Computed values

Crystal	Symmetry	Theory	Energy above the convex hull [meV/atom]	Cohesive energy per atom [eV/atom]	D(E<sub>F</sub>) [per eV per atom]	Unrenormalized Sommerfeld coefficient γ<sub>0</sub> [mJ/(mol K²)]	D<sub>calc</sub> [g/cm^3]	Energy of formation including the spin-orbit interaction [eV/atom]
IrPtZnGa	No. 47	DFT (r2SCAN)	48	4.78	0.27	2.52	15.47	-0.474
SrPtTe	P63/mmc	r²SCAN+rVV10	140	4.75	0.04	0.30	8.71	-1.181